{"formula": "needle-like SrHfSe3", "sg": "Pnma", "xc": "an optimally tuned hybrid (PBE-based, with a spin-orbit correction)", "calculated difference between the minimum direct gap and the fundamental gap with the optimally tuned hybrid functional [eV]": 0.00}
{"formula": "B2AsP", "sg": "I-42d, no. 122", "xc": "an optimally tuned hybrid (PBE-based, with a spin-orbit correction)", "calculated difference between the minimum direct gap and the fundamental gap with the optimally tuned hybrid functional [eV]": 0.19}
{"formula": "TiGe3O8", "sg": "C2/m, no. 12", "xc": "an optimally tuned hybrid (PBE-based, with a spin-orbit correction)", "calculated difference between the minimum direct gap and the fundamental gap with the optimally tuned hybrid functional [eV]": 0.20}
{"formula": "MgSi4C4", "sg": "R-3m, no. 166", "xc": "an optimally tuned hybrid (PBE-based)", "calculated difference between the minimum direct gap and the fundamental gap with the optimally tuned hybrid functional [eV]": 1.84, "tuned short-range exact-exchange mixing parameter [%]": 21.4, "quadratic spread of the Wannier function used to tune the functional [Å²]": 2.16}